First-principles data

α-NiS, double counting: fixed, bands: r2scan, kelvin: 600 by r2SCAN+DMFT at 600 K with a fixed double counting => magnetic ions' share of the states at the poorer edge of the gap by DMFT, taken as 0 if there is no gap or a wide band sets it 0.00 %
Co4In3LiPd2Zr2 (Immm), double counting: fixed, bands: r2scan, kelvin: 600 by r2SCAN+DMFT at 600 K with a fixed double counting => magnetic ions' share of the states at the poorer edge of the gap by DMFT, taken as 0 if there is no gap or a wide band sets it 0.00 %
Mn2GaPo (I4/mmm), double counting: fixed, kelvin: 600 by r2SCAN+DMFT at 600 K with a fixed double counting => magnetic ions' share of the states at the poorer edge of the gap by DMFT, taken as 0 if there is no gap or a wide band sets it 0.00 %
Be2V(PO4)2 (P21/c) by r2SCAN+DMFT at 600 K => magnetic ions' share of the states at the poorer edge of the gap by DMFT, taken as 0 if there is no gap or a wide band sets it 68 %
Sm2RhGe2 (C2/m) by PBEsol+DMFT at 600 K with a fixed double counting (remark: 4f levels left out) => magnetic ions' share of the states at the poorer edge of the gap by DMFT, taken as 0 if there is no gap or a wide band sets it 0.00 %
GeLiMn (F-43m), double counting: fixed, bands: r2scan, kelvin: 600 by r2SCAN+DMFT at 600 K with a fixed double counting => magnetic ions' share of the states at the poorer edge of the gap by DMFT, taken as 0 if there is no gap or a wide band sets it 0.00 %, mean lasting moment of the Mn atoms by DMFT 3.50 μB
Ni2HfO4 (Fd-3m) by PBEsol+DMFT at 600 K => magnetic ions' share of the states at the poorer edge of the gap by DMFT, taken as 0 if there is no gap or a wide band sets it 0.00 %
CaFeAl2 (Cmcm), double counting: fixed, bands: pbesol, kelvin: 600 by PBEsol+DMFT at 600 K with a fixed double counting => magnetic ions' share of the states at the poorer edge of the gap by DMFT, taken as 0 if there is no gap or a wide band sets it 0.00 %